Computed values

Task: estimate the PET-OMat-S (machine-learned potential) result for VRe in R-3m.
Answer: energy relative to the Imma phase 352.3 meV per atom